DFT results

Task: estimate the DFT-r2SCAN result for CuS (F-43m) (anion: S).
Answer: ΔE$_{rxn}$ for hydrolytic decomposition yielding H$_2$S 0.68 eV per H₂O

Task: estimate the DFT-r2SCAN result for the lanthanum lutetium sulfide LaLuS$_3$ (Cmcm).
Answer: ΔE$_{rxn}$ for hydrolytic decomposition yielding H$_2$S -0.51 eV per H₂O